First-principles data

NbMoCo6 [P-6m2, #187] | r2SCAN+rVV10 (remark: doubtful) | total magnetic moment 2.89 μB/formula unit
VSnTe4 [P2/m, #10] | vdW-DF-cx (remark: not the ground state) | total magnetic moment 0.89 μB/formula unit
CaBi2O6 [P-31m, #162] | DFT-r2SCAN | total magnetic moment 0.00 μB/formula unit
Li2V3O7 [P1, #1] | DFT-HSE06 | total magnetic moment 0.00 μB/formula unit
pyrochlore Eu2Ti2O7 | DFT-r2SCAN | total magnetic moment 12.00 μB/formula unit
ZrMnPd6 [P4/mmm, #123] | DFT-r2SCAN (remark: the magnetic order is undecided) | total magnetic moment 0.00 μB/formula unit
Ti2AgSi2 [P4/mbm, #127] | DFT-r2SCAN | total magnetic moment 0.00 μB/formula unit
Mg3Ni2CuH3 [P-3m1] | DFT-r2SCAN | total magnetic moment 0.00 μB/formula unit
Ca2Fe2O5 [Pnma] | revTPSS (remark: in its own antiferromagnetic order) | total magnetic moment 0.00 μB/formula unit
CoNi3Cu2 [P3m1] | DFT-r2SCAN (remark: another spin order may be lower) | total magnetic moment 3.75 μB/formula unit
Pd2VO6 [P42/mnm] | DFT-r2SCAN | total magnetic moment 0.00 μB/formula unit
CaMn2O4 marokite | PBE+U (remark: in its own antiferromagnetic order) | total magnetic moment 0.00 μB/formula unit
Mn2F5 [P2_1, #4] | r2SCAN+U (remark: the magnetic order is undecided) | total magnetic moment 9.00 μB/formula unit
Y3RuCu2 [P-3m1, #164] | DFT-r2SCAN | total magnetic moment 0.00 μB/formula unit
cubic RbGeBr3 [Pm-3m] | r2SCAN+rVV10 | total magnetic moment 0.00 μB/formula unit
TlPb2Ta3O10 [Cmcm, #63] | DFT-r2SCAN | total magnetic moment 0.00 μB/formula unit
Sc2CoRu3 [R-3m, #166] | DFT-r2SCAN | total magnetic moment 0.92 μB/formula unit
strontium tetraborate [Pmn2_1, #31] | DFT-r2SCAN | total magnetic moment 0.00 μB/formula unit
Sc10Sb3Te3 [P-62m, #189] | DFT-r2SCAN | total magnetic moment 0.00 μB/formula unit
beta-PbO2 [P42/mnm] | DFT-r2SCAN | total magnetic moment 0.00 μB/formula unit
Na2HgSnS4 [Pc] | r2SCAN+rVV10 | total magnetic moment 0.00 μB/formula unit
MgScTiS4 [Imma, #74] | DFT-r2SCAN (remark: the magnetic order is undecided) | total magnetic moment 1.00 μB/formula unit
Eu2Cu2SiGe [P-6m2, #187] | PBEsol+SOC (remark: another spin order may be lower) | total magnetic moment 13.01 μB/formula unit
MnAl2Pd9 [P-3m1, #164] | rVV10 (remark: another spin order may be lower) | total magnetic moment 4.19 μB/formula unit
KBiSiO5 [P321] | DFT-r2SCAN | total magnetic moment 0.00 μB/formula unit
arsenic(V) fluoride [P6_3/mmc, #194] | DFT-r2SCAN | total magnetic moment 0.00 μB/formula unit
Fe2Co5Ni4Pd [C2/m, #12] | DFT-PBEsol (remark: another spin order may be lower) | total magnetic moment 16.49 μB/formula unit
UZrC2 [R-3m, #166] | DFT-r2SCAN | total magnetic moment 0.00 μB/formula unit
rubidium aluminate [Fd-3m, #227] | DFT-r2SCAN | total magnetic moment 0.00 μB/formula unit
Al2VTe4 [P-3m1, #164] | r2SCAN+rVV10 | total magnetic moment 0.00 μB/formula unit
alpha-stannous sulfide | r2SCAN+rVV10 | total magnetic moment 0.00 μB/formula unit
Co3Ag [Pm-3m, #221] | DFT-PBE (remark: another spin order may be lower) | total magnetic moment 5.24 μB/formula unit